Q: What does r2SCAN give for SrAu (space group Cmcm) (remark: metallic, and in good metals electrons carry most of the heat)?
A: The Pugh's ratio B/G is 2.24, the longitudinal sound velocity vL is 2.92 km s⁻¹, the vt is 1.54 km s⁻¹, the Debye sound velocity vD is 1.73 km s⁻¹, the Debye temp. is 166 K and the theoretical minimum κL is 0.35 W/m·K.